Calculated properties

Within r2SCAN+rVV10, Ga1 S5 Sn1 Ta1 [P1] is found to have a unit cell volume of 1445 Å³ and a number of atoms in the cell of 64.
cubic SrVO3 [Pm-3m] was studied in r2SCAN+rVV10, where its volume of the unit cell equals 55.67 Å³ and its number of atoms in the cell equals 5.
Rh1 Sb1 Te1 [Pmn21] was studied in r2SCAN, where its unit cell volume equals 138.9 Å³ and its number of atoms in the cell equals 6.
KHBr2 [I4/mcm] was studied in WC, where its volume of the unit cell (16 atoms) equals 437.0 Å³ and its volume per atom equals 27.31 Å³.
F8 O3 Sn2 Ta2 [P-1] was studied in r2SCAN+rVV10, where its volume of the conventional unit cell equals 222.3 Å³ and its number of atoms in the cell equals 15.
ζ′-Au5Sn was studied in PET-MAD-S 1.6 (machine-learned potential), where its unit cell volume (hexagonal axes, 18 atoms) equals 335.1 Å³.
Within rVV10, PtSSe [C2/m] is found to have a cell volume V (Z = 4) of 265.0 Å³ and a volume per atom of 22.08 Å³.
Within PBEsol, Ge2 Ni2 Si2 Ti5 [P3m1] is found to have a volume of the conventional unit cell (Z = 1) of 163.0 Å³.
beta-TaNO [P21/c] was studied in AM05, where its unit-cell volume equals 126.9 Å³ and its number of atoms in the cell equals 12.
Mo9 Se11 [P63/m] was studied in r2SCAN, where its conventional cell volume (40 atoms) equals 964.8 Å³.
La4 O4 Se3 [P-1] was studied in r2SCAN+rVV10, where its unit cell volume (Z = 1) equals 231.0 Å³ and its volume per atom equals 21.00 Å³.
Be2 Ta1 [P6/mmm] was studied in r2SCAN, where its volume of the conventional unit cell equals 34.05 Å³, its number of formula units Z equals 1 and its volume per atom equals 11.35 Å³.